crystal, symmetry, theory, "largest principal value of the lattice thermal conductivity tensor at room temperature (HSE06, phonon BTE) [W m-1 K-1]"
PbTi3O7, P21/m, hybrid DFT (HSE06), 3.87